DFT results

Compound, Space group, Case, Method, Largest Pd–ligand distance in the first coordination shell [Å], Lattice strain Δd/d_0 of the (001) planes [%]
Pt2Pd5, "C2/m, monoclinic", +2% biaxial strain in the (001) plane, r2SCAN meta-GGA, 2.839, -2.714